Simulation summary

When interstitial S in RbCu2VS4 [Ama2] is calculated with HSE06, the (0/-1) charge transition level above the VBM is 1.83 eV and the (0/-1) charge transition level below the CBM is 0.31 eV.

When a S vacancy in Ag$_{2}$Al$_{2}$Te$_{3}$S [#5] is calculated with r2SCAN+rVV10 with HSE06 band edges, the (+2/0) charge transition level above the VBM is 0.18 eV, the (+2/0) charge transition level below the CBM is 1.97 eV, the (0/-1) charge transition level above the VBM is 1.62 eV, the (0/-1) charge transition level below the CBM is 0.54 eV, the (-1/-2) charge transition level above the VBM is 2.03 eV and the (-1/-2) charge transition level below the CBM is 0.12 eV.